Calculated properties

rhombohedral GaInN$_2$ (space group #160) by PET-MAD-S 1.6 (machine-learned potential) => unit cell volume (hexagonal axes) 161.5 Å³, number of formula units Z 3, volume per atom 13.46 Å³
tetragonal PtSi (space group #129) by PET-OMat-S (machine-learned potential) => unit cell volume 59.71 Å³, number of formula units Z 2
tetragonal ZrHfN$_2$O (space group #107) by MACE-MPA-0 (machine-learned potential) => unit cell volume (10 atoms) 178.4 Å³
tetragonal Li$_2$KAsO$_4$ (space group #121) by SevenNet-l3i5 (machine-learned potential) => unit cell volume (Z = 2) 210.1 Å³
cubic CoTi (space group #221) by GGA-PBEsol (remark: not the ground state) => unit cell volume (Z = 1) 25.33 Å³
cubic AlTlMg$_2$ (space group #216) by PET-OMat-S (machine-learned potential) => unit cell volume (16 atoms) 363.8 Å³
SnSi7 (space group P-43m) by optB88-vdW => unit cell volume (8 atoms) 177.0 Å³
CaLi (space group Pm-3m) by BEEF-vdW => unit cell volume 62.86 Å³, number of atoms in the cell 2
monoclinic YI$_3$ (space group #12) by LDA => unit cell volume (16 atoms) 630.2 Å³
orthorhombic VCrF$_7$ (space group #20) by r2SCAN+U+rVV10 => unit cell volume 402.8 Å³, number of atoms in the cell 36
monoclinic SnThRbCsS$_4$ (space group #10) by MACE-MPA-0 (machine-learned potential) => unit cell volume (Z = 1) 251.9 Å³
cubic SnSr$_2$ (space group #225) by GGA-PBEsol => unit cell volume 495.5 Å³, number of formula units Z 4, volume per atom 41.29 Å³
tetragonal RuNaO$_2$F$_2$ (space group #114) by r²SCAN => unit cell volume (24 atoms) 291.4 Å³, volume per atom 12.14 Å³
trigonal Al$_2$NpSi$_2$ (space group #164) by r²SCAN => unit cell volume 102.0 Å³, number of atoms in the cell 5
orthorhombic MgCaY$_2$Cs$_2$Se$_6$ (space group #38) by GGA-PBEsol => unit cell volume 765.6 Å³, number of formula units Z 2, volume per atom 31.90 Å³
rhombohedral Mn$_3$PO$_7$ (space group #160) by r²SCAN => unit cell volume (hexagonal axes, Z = 3) 381.8 Å³
Mg2PN3 (space group Cmc21) by vdW-DF3-opt1 => unit cell volume (24 atoms) 260.9 Å³
monoclinic SnHfSrBaO$_6$ (space group #10) by GGA-PBEsol => unit cell volume (10 atoms) 139.0 Å³
rhombohedral RhKS$_2$ (space group #166) by GGA-PBE => unit cell volume (hexagonal axes, 12 atoms) 243.7 Å³
rhombohedral MoY$_6$O$_{12}$ (space group #148) by r²SCAN => unit cell volume (hexagonal axes, Z = 3) 767.8 Å³
monoclinic AlBaGeN$_3$ (space group #4) by HSE => unit cell volume (12 atoms) 163.0 Å³
tetragonal HfS (space group #109) by LAK => unit cell volume 139.8 Å³, number of atoms in the cell 8, volume per atom 17.47 Å³
LaAlO3 (space group I4/mcm) by r²SCAN => unit cell volume 218.0 Å³, number of formula units Z 4
orthorhombic TiO$_4$C (space group #19) by r2SCAN+rVV10 => unit cell volume 256.8 Å³, number of formula units Z 4, volume per atom 10.70 Å³
rhombohedral AuLi$_2$ (space group #160) by PW91 => unit cell volume (hexagonal axes, 9 atoms) 157.6 Å³
hexagonal AgCaSb (space group #186) by SevenNet-0+D3(BJ) (machine-learned potential) => unit cell volume 144.0 Å³, number of formula units Z 2
monoclinic Mn$_3$Tl$_2$F$_8$ (space group #12) by r2SCAN+U => unit cell volume (26 atoms) 459.4 Å³
orthorhombic In$_4$Au$_2$LuY (space group #38) by r²SCAN => unit cell volume 361.7 Å³, number of atoms in the cell 16, volume per atom 22.61 Å³
Al1 Ga1 O6 Si2 (space group P31m) by r2SCAN+D3(BJ)-ATM => unit cell volume 112.8 Å³, number of formula units Z 1
rhombohedral ordered HgSe$_{0.75}$Te$_{0.25}$ (space group #160) by PET-MAD-S 1.6 (machine-learned potential) => unit cell volume (hexagonal axes, 24 atoms) 748.4 Å³
monoclinic TiZrS$_3$ (space group #12) by r²SCAN => unit cell volume (Z = 4) 387.8 Å³, volume per atom 19.39 Å³
Ba2 Cl2 P1 Rb1 (space group P6̄m2) by PET-OMAD-S (machine-learned potential) => unit cell volume 206.9 Å³, number of formula units Z 1